First-principles data

Ca3 Se1 Te2 (Immm, orthorhombic)
functional: r2SCAN+rVV10
one-dimensional rms displacement of Ca atoms at 298 K: 0.106 angstrom
one-dimensional rms displacement of Te atoms at 298 K: 0.095 angstrom
one-dimensional rms displacement of Se atoms at 298 K: 0.099 angstrom

Bi1 La3 S6 (R-3, rhombohedral)
functional: r2SCAN+rVV10
one-dimensional rms displacement of La atoms at 298 K: 0.105 angstrom
one-dimensional rms displacement of Bi atoms at 298 K: 0.107 angstrom
one-dimensional rms displacement of S atoms at 298 K: 0.116 angstrom

MgPdO3 (R3c)
functional: r²SCAN
one-dimensional rms displacement of Mg atoms at 298 K: 0.067 angstrom
one-dimensional rms displacement of Pd atoms at 298 K: 0.049 angstrom
one-dimensional rms displacement of O atoms at 298 K: 0.066 angstrom

F6 Mn1 Pt1 (R-3, rhombohedral)
functional: r2SCAN+U
one-dimensional rms displacement of Mn atoms at 298 K: 0.101 angstrom
one-dimensional rms displacement of Pt atoms at 298 K: 0.088 angstrom
one-dimensional rms displacement of F atoms at 298 K: 0.127 angstrom

Y2OS2 (P21/c)
functional: r²SCAN
one-dimensional rms displacement of Y atoms at 298 K: 0.076 angstrom
one-dimensional rms displacement of O atoms at 298 K: 0.078 angstrom
one-dimensional rms displacement of S atoms at 298 K: 0.085 angstrom

As1 Ca3 P1 (P2_1/c, monoclinic)
functional: r2SCAN+rVV10
one-dimensional rms displacement of Ca atoms at 298 K: 0.106 angstrom
one-dimensional rms displacement of As atoms at 298 K: 0.098 angstrom
one-dimensional rms displacement of P atoms at 298 K: 0.096 angstrom

CsAuSe3 (C2/c)
functional: r2SCAN+rVV10
one-dimensional rms displacement of Cs atoms at 298 K: 0.198 angstrom
one-dimensional rms displacement of Au atoms at 298 K: 0.157 angstrom
one-dimensional rms displacement of Se atoms at 298 K: 0.166 angstrom

AgAu2O4 (I41/a)
functional: r²SCAN
one-dimensional rms displacement of Ag atoms at 298 K: 0.092 angstrom
one-dimensional rms displacement of Au atoms at 298 K: 0.065 angstrom
one-dimensional rms displacement of O atoms at 298 K: 0.085 angstrom

fluorite-type CoSi2 (Fm-3m)
functional: r²SCAN
one-dimensional rms displacement of Co atoms at 298 K: 0.064 angstrom
one-dimensional rms displacement of Si atoms at 298 K: 0.068 angstrom

Cu2 Ge1 Mn1 Se4 (Pmn2_1, orthorhombic)
functional: r²SCAN
one-dimensional rms displacement of Cu atoms at 298 K: 0.135 angstrom
one-dimensional rms displacement of Mn atoms at 298 K: 0.123 angstrom
one-dimensional rms displacement of Ge atoms at 298 K: 0.098 angstrom
one-dimensional rms displacement of Se atoms at 298 K: 0.106 angstrom

Bi1 Gd1 O4 (P2_1/c, monoclinic)
functional: r²SCAN
one-dimensional rms displacement of Gd atoms at 298 K: 0.071 angstrom
one-dimensional rms displacement of Bi atoms at 298 K: 0.060 angstrom
one-dimensional rms displacement of O atoms at 298 K: 0.088 angstrom

Ba3 Mg1 Mo2 O9 (C2, monoclinic)
functional: r2SCAN+U
one-dimensional rms displacement of Ba atoms at 298 K: 0.076 angstrom
one-dimensional rms displacement of Mg atoms at 298 K: 0.073 angstrom
one-dimensional rms displacement of Mo atoms at 298 K: 0.055 angstrom
one-dimensional rms displacement of O atoms at 298 K: 0.082 angstrom

Ga3 Tb1 (P6_3/mmc, hexagonal)
functional: r²SCAN
one-dimensional rms displacement of Tb atoms at 298 K: 0.082 angstrom
one-dimensional rms displacement of Ga atoms at 298 K: 0.091 angstrom

F3 K1 O1 Te1 (P4_2/n, tetragonal)
functional: r²SCAN
one-dimensional rms displacement of K atoms at 298 K: 0.168 angstrom
one-dimensional rms displacement of Te atoms at 298 K: 0.119 angstrom
one-dimensional rms displacement of O atoms at 298 K: 0.137 angstrom
one-dimensional rms displacement of F atoms at 298 K: 0.175 angstrom

RbSr(CO3)F (P-6m2)
functional: r²SCAN
one-dimensional rms displacement of Rb atoms at 298 K: 0.128 angstrom
one-dimensional rms displacement of Sr atoms at 298 K: 0.091 angstrom
one-dimensional rms displacement of C atoms at 298 K: 0.101 angstrom
one-dimensional rms displacement of O atoms at 298 K: 0.129 angstrom
one-dimensional rms displacement of F atoms at 298 K: 0.163 angstrom

ordered Mg0.5Zn0.5O (Pmc2_1, orthorhombic)
functional: r²SCAN
one-dimensional rms displacement of Mg atoms at 298 K: 0.080 angstrom
one-dimensional rms displacement of Zn atoms at 298 K: 0.082 angstrom
one-dimensional rms displacement of O atoms at 298 K: 0.081 angstrom

full-Heusler Fe2NbAl (Fm-3m)
functional: r²SCAN
one-dimensional rms displacement of Fe atoms at 298 K: 0.054 angstrom
one-dimensional rms displacement of Nb atoms at 298 K: 0.050 angstrom
one-dimensional rms displacement of Al atoms at 298 K: 0.060 angstrom

Ca1 Fe1 Ga1 O4 (Cmcm, orthorhombic)
functional: r2SCAN+U
one-dimensional rms displacement of Ca atoms at 298 K: 0.081 angstrom
one-dimensional rms displacement of Fe atoms at 298 K: 0.081 angstrom
one-dimensional rms displacement of Ga atoms at 298 K: 0.079 angstrom
one-dimensional rms displacement of O atoms at 298 K: 0.089 angstrom

Cu2 Hf1 S1 Se1 Te1 (C2/m, monoclinic)
functional: r²SCAN
one-dimensional rms displacement of Cu atoms at 298 K: 0.117 angstrom
one-dimensional rms displacement of Hf atoms at 298 K: 0.089 angstrom
one-dimensional rms displacement of Te atoms at 298 K: 0.088 angstrom
one-dimensional rms displacement of Se atoms at 298 K: 0.101 angstrom
one-dimensional rms displacement of S atoms at 298 K: 0.097 angstrom

CaPtTeO6 (P312)
functional: r²SCAN
one-dimensional rms displacement of Ca atoms at 298 K: 0.080 angstrom
one-dimensional rms displacement of Pt atoms at 298 K: 0.059 angstrom
one-dimensional rms displacement of Te atoms at 298 K: 0.061 angstrom
one-dimensional rms displacement of O atoms at 298 K: 0.082 angstrom

chlorspodiosite (Ca2(PO4)Cl)
functional: r²SCAN
one-dimensional rms displacement of Ca atoms at 298 K: 0.086 angstrom
one-dimensional rms displacement of P atoms at 298 K: 0.068 angstrom
one-dimensional rms displacement of O atoms at 298 K: 0.091 angstrom
one-dimensional rms displacement of Cl atoms at 298 K: 0.120 angstrom

BaUO2(PO4)F (P21/c)
functional: r²SCAN
one-dimensional rms displacement of Ba atoms at 298 K: 0.117 angstrom
one-dimensional rms displacement of U atoms at 298 K: 0.078 angstrom
one-dimensional rms displacement of P atoms at 298 K: 0.084 angstrom
one-dimensional rms displacement of O atoms at 298 K: 0.119 angstrom
one-dimensional rms displacement of F atoms at 298 K: 0.114 angstrom

AgInCr4S8 thiospinel
functional: r²SCAN
one-dimensional rms displacement of Ag atoms at 298 K: 0.109 angstrom
one-dimensional rms displacement of In atoms at 298 K: 0.085 angstrom
one-dimensional rms displacement of Cr atoms at 298 K: 0.078 angstrom
one-dimensional rms displacement of S atoms at 298 K: 0.083 angstrom

Ca1 Mg1 Se4 Sr2 (P2/m, monoclinic)
functional: r2SCAN+rVV10
one-dimensional rms displacement of Sr atoms at 298 K: 0.095 angstrom
one-dimensional rms displacement of Ca atoms at 298 K: 0.095 angstrom
one-dimensional rms displacement of Mg atoms at 298 K: 0.128 angstrom
one-dimensional rms displacement of Se atoms at 298 K: 0.094 angstrom